HfNiPb5 [P4/mmm]
functional: DFT-PBEsol
unit cell volume: 173.7 Å³
number of atoms in the cell: 7

BaSi(BO3)2 [R-3]
functional: r2SCAN+rVV10
unit cell volume (hexagonal axes, Z = 3): 327.6 Å³